| compound | symmetry | functional | result |
|---|---|---|---|
| Rh<sub>3</sub>Zn<sub>5</sub> | Cmmm | DFT-r2SCAN | cell volume V (Z = 2) 214.2 Å³ |
| TaW<sub>2</sub>MoSe<sub>8</sub> | Pmm2 | PBE+D3(BJ) | cell volume V 241.6 Å³; number of formula units Z 1 |
| Sn<sub>5</sub>Ge<sub>7</sub> | P3 | PET-OMat-S (machine-learned potential) | cell volume V (Z = 1) 348.1 Å³ |
| Sb2TeSe2 | P21/c | r2SCAN+rVV10 | cell volume V 609.4 Å³; number of atoms in the cell 20 |
| TaNi9Sb2 | P4/mmm | DFT-r2SCAN | cell volume V 149.2 Å³; number of formula units Z 1 |
| Hf2OsZn | P21/m | DFT-r2SCAN | cell volume V (Z = 2) 143.9 Å³ |
| Li<sub>3</sub>F<sub>2</sub>Cl | P-3m1 | MS1 | cell volume V (Z = 1) 65.25 Å³; volume per atom 10.88 Å³ |
| InAl2B5N8 | P3m1 | rVV10 | cell volume V (16 atoms) 180.7 Å³ |
| AgCuF<sub>3</sub> | P4/mbm | DFT-r2SCAN | cell volume V 121.1 Å³; number of atoms in the cell 10 |
| Cd<sub>3</sub>Ta(H<sub>2</sub>PO<sub>3</sub>)<sub>8</sub>·4H<sub>2</sub>O | P1 | r2SCAN+rVV10 | cell volume V 642.6 Å³; number of formula units Z 1; volume per atom 10.04 Å³ |
| Cd<sub>5</sub>ZnS<sub>6</sub> | P3m1 | BEEF-vdW | cell volume V 306.9 Å³; number of atoms in the cell 12 |
| Sr<sub>2</sub>Cd<sub>2</sub>P<sub>3</sub> | C2/m | DFT-r2SCAN | cell volume V 688.0 Å³; number of atoms in the cell 28 |
| K<sub>2</sub>WCl<sub>6</sub> | Fm-3m | SevenNet-0 (machine-learned potential) | cell volume V (Z = 4) 1019 Å³ |
| Cs<sub>16</sub>MgHg<sub>7</sub>I<sub>8</sub>Br<sub>24</sub> | Cm | HSEsol | cell volume V 4776 Å³; number of atoms in the cell 112; volume per atom 42.64 Å³ |
| Ti<sub>6</sub>BC<sub>3</sub> | Amm2 | PET-OMat-S (machine-learned potential) | cell volume V (20 atoms) 218.2 Å³ |
| RuFeNiAl | F-43m | DFT-PBE | cell volume V 203.4 Å³; number of atoms in the cell 16 |